Computed values

DFT-r2SCAN predicts that ZnAgBa (P$\bar{6}$m2) has a plasma frequency of 4.73 eV, a root-mean-square Fermi velocity of 6.14 ×10⁵ m/s, a product of electrical resistivity ρ and carrier mean free path λ of 14.9 ×10⁻¹⁶ Ω m², a smallest principal plasma frequency of 3.85 eV, a largest principal value of ω$_p$ of 5.12 eV and a ρ$_{0λ}$ along the best axis of 13.7 ×10⁻¹⁶ Ω m².
DFT-HSE06 gives Ba2Fe11Ge2O22 (P-3m1) a max abs(m) in Fe atomic spheres of 4.01 Bohr magnetons and a max abs(m) in O atomic spheres of 0.20 Bohr magnetons.
r2SCAN+rVV10 gives Rb2MoO2S2 (C2/c) a max. phonon frequency of 912 cm^-1, a highest LO phonon frequency at Γ of 912 cm^-1, an arithmetic mean of the phonon frequencies of 242 cm^-1, an equivalent Debye temperature for the first phonon frequency moment of 463 K, a largest gap in the phonon spectrum of 350 cm^-1 and a ZPE of 44.9 meV per atom.
DFT-r2SCAN gives GaCu$_4$Ni (C2/m) a rigidity modulus of 52.8 GPa, a Young's modulus of 143 GPa, a Poisson's ratio ν of 0.36, a D$_{calc}$ of 9.09 g/cm³, a bulk modulus of 165 GPa and an A$_U$ of 2.5.
DFT-PBEsol predicts that Hg$_2$SSe (P$\bar{4}$m2) has an energy per atom referenced to the I$\bar{4}$2d structure of 3.26 meV per atom.
r2SCAN+rVV10 gives Fm-3m Ag(111) on R-3m Sb2Te3(0001) a minimum interfacial distance of 2.78 Å and an interfacial dipole energy of 0.259 eV.
r2SCAN+U gives VNbO$_4$ (P2$_1$/c) a calculated direct-gap volume deformation potential a$_V$ of 3.80 eV, a log-log slope of magnetic moment versus volume of 0.11 and a bulk modulus of 193 GPa.
r2SCAN+rVV10 with HSE06 band edges gives cubic CdS (110)/cubic Sc$_4$C$_3$ (110) a barrier height for holes going from CdS to Sc$_4$C$_3$ of -2.46 eV and a barrier height for electrons going from Sc$_4$C$_3$ to CdS of -1.32 eV.
r2SCAN+rVV10 predicts that RbLaIn2Br6 (R3) has a convex hull distance ΔE$_{hull}$ of 86 meV per atom, a cohesive energy of 3.47 eV per atom and a D$_{calc}$ of 4.07 g/cm³.
DFT-PBEsol predicts that In$_2$Ni$_4$Ir$_2$BC (I4/mmm) has a minimum optical phonon frequency ω$_{min}$ at the Γ point (imaginary modes negative) of 50.72 cm^-1.
r2SCAN+U gives MoHoSr$_2$O$_6$ (P2$_1$/c) (remark: without LO-TO splitting) a highest-frequency Γ mode without LO–TO splitting of 787 cm^-1.
DFT-r2SCAN gives Ir$_3$NiY$_2$Si$_4$ (P$\bar{4}$m2) an absolute value of the spin moment μ$_S$ at the Ni site (SOC included) of 0.34 Bohr magnetons and a total spin moment (SOC included) of 0.46 μB per formula unit.